Calculated properties

[r2SCAN] Mg2Sb2O7 [C2/m] (remark: without LO-TO splitting): highest zone-center phonon = 967 cm-1
[r2SCAN] SnSi2Ge3 [Cm], +1% biaxial strain in the (001) plane (remark: without LO-TO splitting): highest zone-center phonon = 451 cm-1
[rev-vdW-DF2] La₂SnBr₂ [P3̄m1] (remark: without LO-TO splitting): highest zone-center phonon = 151 cm-1
[HSE06] NiCu₂In₄ [R3̄m], +3% biaxial strain parallel to (0001) (remark: without LO-TO splitting): highest zone-center phonon = 235 cm-1
[MACE-MPA-0 (machine-learned potential)] ScPbIO₆ [P312] (remark: without LO-TO splitting): highest zone-center phonon = 663 cm-1
[PBEsol] Co₂Pt₇ [Fmmm] (remark: without LO-TO splitting): highest zone-center phonon = 222 cm-1
[SevenNet-0 (machine-learned potential)] K₂TlCl₃ [Immm], +0.5% biaxial strain parallel to (100) (remark: without LO-TO splitting): highest zone-center phonon = 131 cm-1
[r²SCAN+U] K₂Mn₃(HPO₃)₄ [R3̄m] (remark: without LO-TO splitting): highest zone-center phonon = 2500 cm-1